According to DFT (r2SCAN), OSc<sub>6</sub>Sn<sub>2</sub> in P-3m1, #164 has a d ln μ/d ln V of the magnetic moment μ of 0.94 and a modulus of hydrostatic compression of 84.6 GPa.

According to r2SCAN+rVV10, the NbN(110)/Co(0001) interface has an equilibrium interface separation d<sub>eq</sub> of 2.08 Å.

According to r2SCAN+U+rVV10, ordered VOBr<sub>0.5</sub>Cl<sub>0.5</sub> in Pmm2, #25 has a formation energy relative to the convex hull of 2 meV per atom and a crystal density of 4.01 g/cm3.

According to DFT (r2SCAN), La2RuIr3Sb4 in P-4m2 has a C<sub>11</sub> of 198 GPa, a C<sub>12</sub> of 105 GPa, a C<sub>13</sub> of 114 GPa, a C<sub>33</sub> of 213 GPa, a C<sub>44</sub> of 52.8 GPa and a C<sub>66</sub> of 57.4 GPa.

According to DFT-PBEsol, Ti8CO in Fm-3m has a volume per atom of 14.2 Å^3/atom.

According to r2SCAN + spin-orbit coupling, electron transport in F<sub>2</sub>OSn<sub>2</sub> in C2/m, #12 has a (PF/τ)_max (300 K, abs(S) ≥ 100 μV/K) of 8.1 ×10¹⁰ W/(m K² s).

According to DFT (r2SCAN), La2Mg7 in R-3m has a CIE 1976 lightness of 84, a color coordinate a* of 1, a b* (CIELAB color) of 6 and a C* of 6.

At the r2SCAN+rVV10 with HSE06 band edges level, a vacancy on the In sublattice in AsHgInSe in R3m, #160 (growth conditions giving the lowest defect formation energy) shows a formation energy with the Fermi level at midgap of 2.15 eV.

At the rVV10 level, Ba2ScFeO6 in P4/mmm (spins up-up-down) shows a largest local spin magnetic moment μ<sub>spin</sub> of 2.466 μ_B.

At the DFT (r2SCAN) level, AuP<sub>2</sub>Sn<sub>3</sub> in I4/mmm, #139 shows a g(E<sub>F</sub>) of 0.40 per eV per atom.

At the B3LYP level, FGdSe in P4/nmm, #129 shows a largest local spin magnetic moment μ<sub>spin</sub> of 6.860 μ_B.

According to r2SCAN+rVV10, GaSi2Sb in P-42m has a volume per atom of 23.9 Å^3/atom.

At the r2SCAN+U level, CaMn<sub>3</sub>O<sub>13</sub>P<sub>3</sub> in P2<sub>1</sub>/m, #11 shows an rms displacement of Ca along the a axis at 298 K of 0.130 Å, an rms displacement u<sub>rms</sub> of Ca along [010] at T = 298 K of 0.092 Å, a u<sub>rms</sub> of Ca along c at 298 K of 0.090 Å, an rms displacement of Mn along the a axis at 298 K of 0.112 Å, an rms displacement u<sub>rms</sub> of Mn along [010] at T = 298 K of 0.063 Å and a u<sub>rms</sub> of Mn along c at 298 K of 0.089 Å.

According to DFT-PBEsol, CoMo<sub>4</sub>NiRu<sub>6</sub> in Cm, #8 ([001] axis strained uniaxially by +0.75%) has a volume per atom of 13.6 Å^3/atom.

At the DFT (r2SCAN) level, ThNiAl4Si2 in P4/mmm shows an occupation n_6d per Th atom of 2.8, a Th 6d-band center vs. E<sub>F</sub> (occupied states) of -3.41 eV, an occupation n_5f per Th atom of 0.7, a Th 5f-band center vs. E<sub>F</sub> (occupied states) of -1.60 eV, an occupation n_3d per Ni atom of 8.9 and a Ni 3d-band center vs. E<sub>F</sub> (occupied states) of -3.00 eV.

According to hybrid DFT (HSE06), LaPdSi in P-6m2, #187 ([1-100] axis strained by +2.4%, remaining dimensions unchanged) has a softest optical mode frequency at q = 0 (negative if unstable) of 99.03 cm-1.

According to r2SCAN+rVV10, Sn(110) on NdHg(110) has a work of separation W<sub>sep</sub> of 1.84 J/m^2, a minimum atom–atom distance between film and substrate of 2.92 Å and a Φ(Sn) − Φ(NdHg) of 1.10 eV.

At the hybrid DFT (HSE06) level, electrons in Pr(OH)3 in P63/m shows a thermopower S with 1e+18 carriers/cm³ at 600 K of -513 μV/K, a thermopower S with 1e+19 carriers/cm³ at 600 K of -317 μV/K, a thermopower S with 1e+20 carriers/cm³ at 600 K of -139 μV/K and a thermopower S with 1e+21 carriers/cm³ at 600 K of -36 μV/K.

At the r2SCAN+rVV10 level, Tl<sub>3</sub>CmBr<sub>6</sub> in P2<sub>1</sub>/c, #14 shows a Cm spin moment magnitude (with SOC) of 6.57 μ_B and a net spin magnetisation including spin-orbit coupling of 6.84 μB per formula unit.

At the DFT (r2SCAN) level, CsH<sub>3</sub>Li<sub>2</sub>O<sub>3</sub> in P2<sub>1</sub>/m, #11 shows a total magnetic moment per atom of 0.00 μB/atom.

According to DFT (r2SCAN), AlRuZr in Cmcm, #63 has an ε<sub>1</sub> at 633 nm of 6.8 and an ε″(633 nm) of 18.

At the r2SCAN with HSE06 band edges level, Sn on Sb's site in BaSb2B2O7 in R32 (in the growth that favours it most) shows a formation energy at the VBM for charge state 0 of 2.08 eV and a formation energy at the VBM for charge state -1 of 3.53 eV.

At the r2SCAN+rVV10 level, Ba<sub>2</sub>NSbZn in P2<sub>1</sub>/m, #11 shows a splitting of the top two valence bands of 0.50 eV.

At the DFT (r2SCAN) level, Cs<sub>2</sub>F<sub>4</sub>Zn in I4/mmm, #139 shows an occupation n_5p per Cs atom of 5.9, an occupied Cs 5p band center relative to the valence band maximum of -5.60 eV, an occupation n_3d per Zn atom of 10, an occupied Zn 3d band center relative to the valence band maximum of -3.09 eV, an occupation n_2p per F atom of 5.8 and an occupied F 2p band center relative to the valence band maximum of -1.85 eV.

At the r2SCAN+rVV10 level, C<sub>5</sub>H<sub>5</sub>CuIN<sub>3</sub>O in C2/c, #15 shows a Cu-site V<sub>zz</sub> of -4.54 ×10²¹ V/m², a Cu quadrupolar asymmetry parameter η<sub>Q</sub> of 0.87, a magnitude of e²qQ/h at the Cu site of 24.2 MHz, a highest pure quadrupole resonance frequency of copper of 13.5 MHz, an O-site V<sub>zz</sub> of -14.1 ×10²¹ V/m² and an O quadrupolar asymmetry parameter η<sub>Q</sub> of 0.44.

According to r2SCAN with HSE06 band edges, a N dopant on an O site in Ga<sub>2</sub>O<sub>9</sub>Y<sub>4</sub> in P2<sub>1</sub>/c, #14 (Wyckoff 4e, fractional coordinates (0.32, 0.73, 0.39), defect formation energy minimized over allowed chemical potentials) has a formation energy at the VBM for charge state +3 of -1.74 eV, a formation energy at the VBM for charge state 0 of 2.73 eV and a formation energy at the VBM for charge state -1 of 4.99 eV.

At the DFT (r2SCAN) level, PdRu<sub>2</sub>Y<sub>4</sub> in R-3m, #166 shows a modulus of rigidity (G) of 30.2 GPa, an elastic modulus of 81.6 GPa, a negative ratio of transverse to axial strain of 0.35, a crystal density of 6.99 g/cm3, a modulus of hydrostatic compression of 90.0 GPa and a universal anisotropy of 2.0.

According to hybrid DFT (HSE06), a Zn dopant on a Ga site next to a vacancy on the Ga sublattice in gallium(III) antimonide has a (-2/-3) CTL above the VBM of 0.45 eV, a (-2/-3) CTL below the CBM of 0.30 eV, a (-3/-4) CTL above the VBM of 0.74 eV and a (-3/-4) CTL below the CBM of 0.02 eV.

At the r2SCAN+U level, V2MoSiO6 in P1 (at 600 K) shows a cubic anharmonicity of the forces at classical thermal amplitudes as a percentage of the harmonic term of 20, a four-phonon scattering as a percentage of all scattering of heat-carrying phonons of 4 and a Wigner coherence term as a percentage of total κ<sub>L</sub> of 9.

According to DFT (r2SCAN), delafossite silver iron oxide in R-3m, #166 has a maximum local magnetic moment of 3.88 μ_B, a magnetization of 0.00 T and an energy by which FM order is favored over the best competing order of -40 meV per magnetic atom.

At the rMS-RPBEl level, AuLaSe<sub>2</sub> in C2/m, #12 ((001) biaxial strain, ε = -2%) shows an elastic strain energy of 4.079 meV per atom and an average in-plane stress (tensile positive) of -0.991 GPa.

According to DFT-PBEsol, Al<sub>4</sub>Ga<sub>3</sub>P<sub>7</sub> in I-4m2, #119 has a softest optical mode frequency at q = 0 (negative if unstable) of 61.93 cm-1, a κ<sub>l</sub>,avg (300 K) of 35.73 W/(m K), a κ<sub>L</sub> perpendicular to c at 300 K of 42.75 W/(m K) and a mean phonon thermal conductivity κ<sub>ph</sub> at 300 K, excluding phonon-isotope scattering of 36.53 W/(m K).